According to DFT (r2SCAN), TaMoCo<sub>2</sub> (Cmmm) has a resistivity at 300 K of 16 μΩ cm.
At the DFT (r2SCAN) level, orthorhombic Pd4AuTe (Cmmm, orthorhombic) shows a field gradient Vzz (Te) of -0.96 ×10²¹ V/m².
At the DFT (r2SCAN) level, Y<sub>2</sub>RhSi (Amm2) shows an interband ε2 (3 eV) of 9.7 and an interband ε2 (5 eV) of 6.5.
At the r2SCAN+rVV10 level, Ag2PSe5 (P1) shows an interband ε2 (3 eV) of 9.6 and an interband ε2 (5 eV) of 7.5.
According to DFT (r2SCAN), Rb<sub>2</sub>Ca<sub>2</sub>Si<sub>3</sub>O<sub>9</sub> (Pc) (remark: signs depend on the cell's orientation) has a second-harmonic coefficient (d32) of -0.77 pm/V, a second-harmonic coefficient (d33) of 0.50 pm/V, a second-harmonic coefficient (d31) of 0.16 pm/V, a second-harmonic coefficient (d11) of 0.13 pm/V, a second-harmonic coefficient (d13) of 0.12 pm/V and a second-harmonic coefficient (d12) of 0.00 pm/V.
At the DFT (r2SCAN) level, ScCr<sub>2</sub>Pd<sub>9</sub> (P4/mmm) shows a states at the Fermi level per eV per atom of its element (Sc 3d) of 0.19, a states at the Fermi level per eV per atom of its element (Cr 3d) of 1.27 and a states at the Fermi level per eV per atom of its element (Pd 4d) of 0.84.
According to r2SCAN+SOC, NbHfPt<sub>2</sub>Se<sub>8</sub> (C2/m) (remark: doubtful: it includes the strain energy of another functional's geometry) has a formation energy of -0.8 eV/atom.
According to DFT (r2SCAN), ScMg<sub>4</sub>Ag (P4/mmm) has a states at the Fermi level per eV per atom of its element (Sc 3d) of 1.59 and a states at the Fermi level per eV per atom of its element (Ag 4d) of 0.022.
According to r2SCAN+rVV10, a random solid solution of Mg<sub>x</sub>Zn<sub>1−x</sub>Se (x = 0.25) (P6<sub>3</sub>mc) has a mixing energy of 10.7 meV/atom, an interaction parameter of 0.114 eV per shared site, a density of 4.77 g/cm³ and a volume above Vegard's law of 0.0 %.
At the r2SCAN+SOC level, BiO2 (C2/c) shows a undoped conductivity over relaxation time (best conducting, 900 K) of 0.0011 ×10¹⁸ per Ω m s, a undoped conductivity over relaxation time (second, 900 K) of 0.00070 ×10¹⁸ per Ω m s and a undoped conductivity over relaxation time (third, 900 K) of 0.00042 ×10¹⁸ per Ω m s.
At the DFT (r2SCAN) level, CaBi<sub>2</sub>ZrO<sub>6</sub> (R3) shows an electron Frohlich coupling of 2.55, an electron polaron binding of 151 meV, an electron polaron mass of 1.6 m_e and a mean longitudinal polar phonon of 57 meV.
At the r2SCAN+SOC level, LaCoRh<sub>2</sub>B (P4/mmm) shows a spin magnetisation of 0.14 T.
At the r2SCAN+rVV10 level, P-6m2 MoP(0001) on R-3m Sr3P2O8(0001) (remark: this method failed a lab check: work of separation) shows a work of separation of 0.737 J/m².
According to DFT (r2SCAN), SnSbF<sub>5</sub> (Cc) (remark: signs depend on the cell's orientation) has a piezoelectric strain coefficient (d11) of 42.1 pC/N, a piezoelectric strain coefficient (d12) of -16.8 pC/N, a piezoelectric strain coefficient (d13) of 6.4 pC/N, a piezoelectric strain coefficient (d15) of 23.5 pC/N, a piezoelectric strain coefficient (d24) of -32.3 pC/N and a piezoelectric strain coefficient (d26) of 35.6 pC/N.
According to HSE06+SOC, SrNb8O14 (Pbam) has a undoped Seebeck coefficient with scattering by density of states (600 K) of -778 μV/K and a undoped Seebeck coefficient with scattering by density of states (900 K) of -529 μV/K.
At the DFT (r2SCAN) level, Zn<sub>2</sub>SiO<sub>4</sub>-II shows a largest shear thickness coupling k2 of 1.7 %, a largest clamped film e31f of 0.62 C/m² and a largest harvesting figure of 5.0 GPa.